La3Ni4Sn4 in Immm / DFT (r2SCAN) / mean imaginary part of the interband dielectric function from 800 to 2500 nm 29
Zn₂Au₆Cu in No. 136 / DFT (r2SCAN) / mean imaginary part of the interband dielectric function from 800 to 2500 nm 27
AlCrRh₂ in No. 123 / DFT (r2SCAN) / mean imaginary part of the interband dielectric function from 800 to 2500 nm 40
GaRu₄Nb₃ in No. 166 / DFT (r2SCAN) / mean imaginary part of the interband dielectric function from 800 to 2500 nm 37
alpha-Ti₃SiC₂ / DFT (r2SCAN) / mean imaginary part of the interband dielectric function from 800 to 2500 nm 23
BiInMg₂ in No. 11 / r2SCAN+rVV10 / mean imaginary part of the interband dielectric function from 800 to 2500 nm 39
Ba2ZnGa3Sn4 in P-4m2 / DFT (r2SCAN) / mean imaginary part of the interband dielectric function from 800 to 2500 nm 23
RhSrAs₂ in No. 63 / DFT (r2SCAN) / mean imaginary part of the interband dielectric function from 800 to 2500 nm 23
ordered Hf₀.₅Zr₀.₅Au₃ in No. 25 / DFT (r2SCAN) / mean imaginary part of the interband dielectric function from 800 to 2500 nm 28
TiHf₃N in No. 12 / DFT (r2SCAN) / mean imaginary part of the interband dielectric function from 800 to 2500 nm 28
CuPt₄Sr₂As₃ in No. 115 / DFT (r2SCAN) / mean imaginary part of the interband dielectric function from 800 to 2500 nm 18
BiGa₂Sr in No. 11 / r2SCAN+rVV10 / mean imaginary part of the interband dielectric function from 800 to 2500 nm 33
Zr2Ti3Ir in P63/mmc / DFT (r2SCAN) / mean imaginary part of the interband dielectric function from 800 to 2500 nm 58
Ca2RhIrGe2 in Ibam / DFT (r2SCAN) / mean imaginary part of the interband dielectric function from 800 to 2500 nm 16
YZrIn2 in P4/mmm / DFT (r2SCAN) / mean imaginary part of the interband dielectric function from 800 to 2500 nm 21
Cu₅RuSc₆ in No. 65 / DFT (r2SCAN) / mean imaginary part of the interband dielectric function from 800 to 2500 nm 21
NiCu3Al6 in P3m1 / DFT (r2SCAN) / mean imaginary part of the interband dielectric function from 800 to 2500 nm 15
Rh5AgGa4 in P4/mmm / DFT (r2SCAN) / mean imaginary part of the interband dielectric function from 800 to 2500 nm 28
Al₂Au₃Zr₂ in No. 12 / DFT (r2SCAN) / mean imaginary part of the interband dielectric function from 800 to 2500 nm 35
Rh₄MgSr₂P₃ in No. 115 / DFT (r2SCAN) / mean imaginary part of the interband dielectric function from 800 to 2500 nm 32
AlHf₄C₂O in No. 187 / DFT (r2SCAN) / mean imaginary part of the interband dielectric function from 800 to 2500 nm 25
Bi₂Sn₃AuCa₃ in No. 189 / r2SCAN+rVV10 / mean imaginary part of the interband dielectric function from 800 to 2500 nm 30
Zn₄Sr₃Si₄ in No. 71 / DFT (r2SCAN) / mean imaginary part of the interband dielectric function from 800 to 2500 nm 13
Pt₂Ge₅ in No. 15 / DFT (r2SCAN) / mean imaginary part of the interband dielectric function from 800 to 2500 nm 40